thallium plutonium fluoride TlPu₃F₁₀ in C2/m, monoclinic
functional: DFT-r2SCAN
density: 8.38 g/cm³

B27 Li4 Mo4 Nb4 W1 in P31m, trigonal
functional: DFT-r2SCAN
density: 6.01 g/cm³
cohesive energy: 6.30 eV/atom
states at Fermi level: 0.08 per eV per atom

La4Fe3C5 in C2/m
functional: DFT-r2SCAN
density: 6.18 g/cm³

amorphous silicon zirconium boron oxynitride (Zr/(Si+Zr+B) = 0.18, B/(Si+Zr+B) = 0.12, N/(N+O) = 0.68)
functional: r2SCAN+rVV10
remark: a learned potential made the glass
density: 3.339 g/cm³
Young's modulus: 157.171 GPa
mean coordination of the cations: 4.169
mean bond length: 1.802 Å
formation energy: -1.699 eV/atom